DFT results

CuP₂CrSe₆ (space group C2)
functional: DFT-LDA
magnetic moment per formula unit: 2.99 μB

CoNi₃Be₄ (space group P4/mmm)
functional: DFT (PBE)
total magnetic moment per formula unit: 0.00 μB

TaCrIrNi (space group Pmmm)
functional: DFT (PBEsol)
total magnetic moment per formula unit: 0.13 μB

Mg₃Al₇Si₄O₂₂ (space group Amm2)
functional: r2SCAN meta-GGA
total moment μ_tot: 1.00 μB per formula unit

USn (space group Pm3̄m)
functional: DFT-LDA
remark: another spin order may be lower
magnetic moment: 2.88 μB per formula unit

Ba₂LaNi₃O₇ (space group Pmmm)
functional: PBE+U
total magnetic moment per formula unit: 5.00 μB

CdTiO3 (space group R3c)
functional: r2SCAN meta-GGA
net moment: 0.00 μB/formula unit

YZrCo2 (space group P4/mmm)
functional: HSE06 hybrid DFT
remark: other calculations of this phase find no net moment
total magnetic moment per formula unit: 1.50 μB

3R-NbSe2 (space group R3m)
functional: optB86b-vdW
total moment μ_tot: 0.00 μB per formula unit

CoVO4 (space group Fmm2)
functional: r2SCAN meta-GGA
remark: the magnetic order is undecided
total magnetic moment: 0.19 μB per formula unit

La₃Cu₂ (space group I4/mmm)
functional: r2SCAN meta-GGA
total spin moment: 0.66 μB per formula unit

DyRu2BP (space group Cmcm)
functional: HSE06 hybrid DFT
remark: another spin order may be lower
net magnetic moment: 5.02 μB/formula unit

CrBS₃ (space group R3̄c)
functional: DFT (PBE)
magnetic moment: 0.00 μB per formula unit

Y10NiAl3 (space group P63/mmc)
functional: r2SCAN meta-GGA
remark: the magnetic order is undecided
magnetic moment: 2.27 μB/formula unit

Ba4CoRe2O12 (space group R-3m)
functional: PBE+U
total magnetic moment per formula unit: 3.00 μB

KNaSr2Ti2Ta2N8 (space group P4/nmm)
functional: r2SCAN meta-GGA
net moment per formula unit: 0.00 μB

ScCoAl (space group Cmcm)
functional: r2SCAN meta-GGA
magnetic moment: 0.00 μB per formula unit

RbNaHgCl₄ (space group P2₁)
functional: r2SCAN+rVV10
magnetic moment per formula unit: 0.00 μB

La₂NCl₃ (space group Ibam)
functional: r2SCAN meta-GGA
total magnetic moment per formula unit: 0.00 μB

VAg₃ (space group P6₃/mmc)
functional: HSE06 hybrid DFT
net magnetic moment: 0.00 μB/formula unit

Ni₁₂MgSi₃ (space group P4/mmm)
functional: optB86b-vdW
remark: another spin order may be lower
net moment: 0.97 μB/formula unit

Rb2OsSbO6 (space group Fm-3m)
functional: r2SCAN meta-GGA
magnetic moment: 0.00 μB per formula unit

Ca2Zr3O8 (space group C2/m)
functional: HSE06 hybrid DFT
total magnetic moment per formula unit: 0.00 μB

Mg₃ScN₃ (space group R3̄)
functional: r2SCAN meta-GGA
total spin moment: 0.00 μB/formula unit

La₉Ni (space group Cmcm)
functional: DFT (PBE)
total moment μ_tot: 0.00 μB per formula unit

Nb₂Ru₄CdSn (space group I4₁/amd)
functional: r2SCAN+rVV10
net moment: 0.00 μB/formula unit

kagome metal CsTi₃Bi₅
functional: revPBE
total magnetic moment per formula unit: 0.00 μB

Ni₃Cu (space group R3̄m)
functional: r2SCAN meta-GGA
net magnetic moment: 1.97 μB per formula unit

HfTa₂CrC₃ (space group R3m)
functional: MS0
remark: another spin order may be lower
total magnetic moment: 1.95 μB/formula unit

VAu (space group P4/mmm)
functional: WC
net magnetic moment: 0.00 μB/formula unit

Fe2Pd8Ag (space group C2/m)
functional: HSE12
total magnetic moment: 9.31 μB/formula unit

K₂ScV₃F₁₂ (space group R3̄m)
functional: r2SCAN+U
magnetic moment per formula unit: 8.00 μB